DFT results

Al7In6 (R-3m) by r²SCAN => ΔE_hull 138 meV/atom, cohesion energy 2.90 eV/atom, N(EF) 0.39 per eV per atom, Sommerfeld parameter γ from the bare DOS at EF 12.1 mJ/(mol K²), density 5.37 g/cm³
YSrTe2 (R-3m) by r2SCAN+rVV10 => ΔE_hull 37 meV/atom, cohesion energy 4.60 eV/atom, N(EF) 0.44 per eV per atom, Sommerfeld parameter γ from the bare DOS at EF 4.12 mJ/(mol K²), density 5.55 g/cm³, DFT+SOC formation energy -1.763 eV/atom
Ta2Tc (I4/mmm) by r²SCAN => ΔE_hull 0.0 meV/atom, cohesion energy 7.84 eV/atom, N(EF) 0.33 per eV per atom, Sommerfeld parameter γ from the bare DOS at EF 2.37 mJ/(mol K²), density 15.32 g/cm³, DFT+SOC formation energy -0.455 eV/atom
GaPtPdMn (I-4m2) by r²SCAN => ΔE_hull 54 meV/atom, cohesion energy 4.62 eV/atom, N(EF) 0.29 per eV per atom, Sommerfeld parameter γ from the bare DOS at EF 2.68 mJ/(mol K²), density 12.04 g/cm³, DFT+SOC formation energy -0.638 eV/atom
La4Ni5Cu2 (P2/m) by r²SCAN => ΔE_hull 39 meV/atom, cohesion energy 4.47 eV/atom, N(EF) 0.47 per eV per atom, Sommerfeld parameter γ from the bare DOS at EF 12.3 mJ/(mol K²), density 7.47 g/cm³
Al6Ni6Y (Immm) by r²SCAN => ΔE_hull 67 meV/atom, cohesion energy 4.72 eV/atom, N(EF) 0.57 per eV per atom, Sommerfeld parameter γ from the bare DOS at EF 17.6 mJ/(mol K²), density 5.77 g/cm³
ZrHf2B6 (P6/mmm) by r²SCAN => ΔE_hull 1 meV/atom, cohesion energy 7.24 eV/atom, N(EF) 0.08 per eV per atom, Sommerfeld parameter γ from the bare DOS at EF 1.80 mJ/(mol K²), density 9.45 g/cm³, DFT+SOC formation energy -1.066 eV/atom
PtMgLa4 (F-43m) by r²SCAN => ΔE_hull 0.0 meV/atom, cohesion energy 4.38 eV/atom, N(EF) 0.98 per eV per atom, Sommerfeld parameter γ from the bare DOS at EF 13.80 mJ/(mol K²), density 6.70 g/cm³, DFT+SOC formation energy -0.517 eV/atom
Mo4VTa3 (P4/mmm) by r²SCAN => ΔE_hull 34 meV/atom, cohesion energy 6.54 eV/atom, N(EF) 0.65 per eV per atom, Sommerfeld parameter γ from the bare DOS at EF 12.24 mJ/(mol K²), density 12.62 g/cm³, DFT+SOC formation energy -0.167 eV/atom
Fe2MgTlCl8 (P-1) by r2SCAN+U+rVV10 => ΔE_hull 81 meV/atom, N(EF) 0.75 per eV per atom, Sommerfeld parameter γ from the bare DOS at EF 21.2 mJ/(mol K²), density 3.51 g/cm³, DFT+SOC formation energy -1.305 eV/atom
NaPtAuO4 (Imma) by r²SCAN => ΔE_hull 75 meV/atom, cohesion energy 3.79 eV/atom, N(EF) 0.58 per eV per atom, Sommerfeld parameter γ from the bare DOS at EF 9.52 mJ/(mol K²), density 8.36 g/cm³, DFT+SOC formation energy -0.732 eV/atom
Pd3Fe2 (Cmcm) by r²SCAN => ΔE_hull 32 meV/atom, cohesion energy 4.44 eV/atom, N(EF) 0.52 per eV per atom, Sommerfeld parameter γ from the bare DOS at EF 6.15 mJ/(mol K²), density 10.1 g/cm³